Simulation summary

ZrNbW2N4 (space group No. 187)
functional: MACE-MPA-0 (machine-learned potential)
remark: doubtful: it relaxed to a cell whose proportions differ from the given one's by over 8%
lowest zone-centre optic mode frequency (negative when imaginary): 59.91 1/cm

AlBAs2 (space group R3m), at 15 GPa
functional: CHGNet 0.3.0 (machine-learned potential)
lowest zone-centre optic mode frequency (negative when imaginary): -33.12 1/cm

CsRbSbF5 (space group No. 38), (100) in-plane biaxial strain of +1.6%
functional: DFT (PBEsol)
lowest zone-centre optic mode frequency (negative when imaginary): 16.54 1/cm
⟨ε∞⟩: 2.436
isotropically averaged refractive index n(λ → ∞): 1.561

Cd3SnSe2Te2 (space group No. 42)
functional: r2SCAN meta-GGA
lowest zone-centre optic mode frequency (negative when imaginary): 25.89 1/cm

Cs2YbCl4 (space group I4/mmm)
functional: N12
lowest zone-centre optic mode frequency (negative when imaginary): -55.83 1/cm

Li2CdSiSe2STe (space group No. 8), (001) in-plane biaxial strain of +0.8%
functional: DFT (PBEsol)
lowest zone-centre optic mode frequency (negative when imaginary): 50.03 1/cm
⟨ε∞⟩: 6.229
isotropically averaged refractive index n(λ → ∞): 2.496

Cs3TaS2Se2 (space group No. 42), (001) in-plane biaxial strain of +2%
functional: r2SCAN meta-GGA
lowest zone-centre optic mode frequency (negative when imaginary): 32.03 1/cm

LiVTe2 (space group No. 194)
functional: PET-OMat-S (machine-learned potential)
lowest zone-centre optic mode frequency (negative when imaginary): 34.12 1/cm